- cubic Si(111)/cubic BAs(110): r2SCAN+rVV10 minimum atom–atom distance between film and substrate 2.05 Å
- R32 Ni3Se2(10-11) on Imma Zn2SnO4(001) [spinel (100)]: r2SCAN+rVV10 minimum atom–atom distance between film and substrate 1.96 Å
- Fm-3m Au(111) on R-3m B6As(0001): r2SCAN+rVV10 minimum atom–atom distance between film and substrate 2.11 Å, interface dipole -0.0398 eV
- cubic LaSe(100)/monoclinic HgCdO2(11-1): r2SCAN+rVV10 minimum atom–atom distance between film and substrate 2.08 Å, interface dipole -1.90 eV
- bcc W(100)/hexagonal ZnO(10-10): r2SCAN+rVV10 minimum atom–atom distance between film and substrate 2.02 Å, interface dipole -0.23 eV
- tetragonal MoSi2(110)/orthorhombic AgCuS(001): r2SCAN+rVV10 minimum atom–atom distance between film and substrate 2.31 Å, interface dipole -0.90 eV
- I4/mmm NbPd3(112) on Pnma GdAlO3(001): r2SCAN+rVV10 minimum atom–atom distance between film and substrate 1.98 Å, interface dipole 1.34 eV
- hexagonal Cr2AlC(0001)/perovskite LaRhO3(110): r2SCAN+rVV10 minimum atom–atom distance between film and substrate 1.76 Å, interface dipole 0.95 eV
- hexagonal Cd(0001)/cubic ZrO2(111): r2SCAN+rVV10 minimum atom–atom distance between film and substrate 2.50 Å, interface dipole 0.36 eV
- rhombohedral BiAlO3(11-20)/cubic AlP(110): r2SCAN+rVV10 minimum atom–atom distance between film and substrate 1.74 Å
- I-42d SiO2(100) on P4/nmm LaOF(100): r2SCAN+rVV10 minimum atom–atom distance between film and substrate 1.61 Å
- tetragonal WSi2(001)/orthorhombic Sc2S3(001): r2SCAN+rVV10 minimum atom–atom distance between film and substrate 2.26 Å, interface dipole 0.25 eV